Computed values

With DFT-PBEsol, we obtain for wurtzite GaN (P6<sub>3</sub>mc) (-2% uniaxial deformation along [0001]) (remark: doubtful) a uniaxial stress, positive in tension of -7.202 GPa.

With DFT-PBEsol, we obtain for tetragonal CdZnSe<sub>2</sub> (P-4m2) (-1% uniaxial deformation along [001]) (remark: doubtful) a uniaxial stress, positive in tension of -0.242 GPa.